DFT results

formula, symmetry, theory, result
Hg2Cd3S5, I-4m2, HSE, cell volume 513.6 Å³; number of formula units Z 2
Cu9Li5S9, R3m, GGA-PBEsol, "unit cell volume (hexagonal axes, Z = 3) 1078 Å³"
AlAu2Mg, P4/mmm, DFT-LDA, conventional cell volume 64.83 Å³; number of formula units Z 1
In6Ir4Ba, I-42m, PET-MAD-S 1.6 (machine-learned potential), volume of the unit cell 497.8 Å³; number of atoms in the cell 22; volume per atom 22.63 Å³
CuSiP, R3m, HSE, "cell volume V (hexagonal axes, Z = 3) 176.2 Å³"
CeMg2Ge2, P4/mmm, r²SCAN, unit-cell volume (5 atoms) 108.9 Å³; volume per atom 21.78 Å³
Ni2Pt3CoFe2, Pmmm, MACE-MPA-0 (machine-learned potential), cell volume (8 atoms) 105.8 Å³; volume per atom 13.22 Å³
tetragonal WSi2, I4/mmm, GGA-PBE, cell volume 81.76 Å³; number of atoms in the cell 6
BiBa4I5, Immm, MACE-MPA-0 (machine-learned potential), unit cell volume (20 atoms) 1011 Å³
Li2FeF4, C2/m, r2SCAN+U, unit cell volume (Z = 2) 149.2 Å³
Cu8Pt6CoFe, P-1, PET-OMat-S (machine-learned potential), cell volume 215.0 Å³; number of formula units Z 1
ZnSi2O5, Cmme, r2SCAN+rVV10, unit cell volume 465.9 Å³; number of formula units Z 4; volume per atom 14.56 Å³
Ag6TiZr2Hf3, Cmm2, HSE, cell volume V 464.0 Å³; number of formula units Z 2; volume per atom 19.33 Å³
Zn2Ba2PSbO, Cm, r²SCAN, volume of the conventional unit cell (14 atoms) 334.5 Å³; volume per atom 23.89 Å³
Ta2Na2SeS3, P3m1, GGA-PBEsol, cell volume 143.4 Å³; number of atoms in the cell 8
TiAgTl2F6, Fm-3m, GGA-PBE, volume of the conventional unit cell (40 atoms) 738.9 Å³; volume per atom 18.47 Å³
PbSmO(BO3), Amm2, GGA-PBEsol, volume of the conventional unit cell (Z = 2) 197.4 Å³; volume per atom 14.10 Å³
alpha-Ca, -, r²SCAN, unit-cell volume 173.2 Å³; number of atoms in the cell 4
antifluorite Mg2Ge, Fm-3m, HSE, unit cell volume (12 atoms) 260.0 Å³
ZnHg5STe5, P3m1, DFT-LDA, unit cell volume (Z = 1) 374.6 Å³
Zn2AuLiGe, I4mm, HSE, unit-cell volume 177.0 Å³; number of atoms in the cell 10
Mg3PAs, Cmme, GGA-PBEsol, cell volume (20 atoms) 447.3 Å³
α-quartz-type GaAsO4, P3121, r²SCAN, volume of the conventional unit cell 247.7 Å³; number of formula units Z 3
ReSi, P213, GGA-PBE, cell volume 110.5 Å³; number of formula units Z 4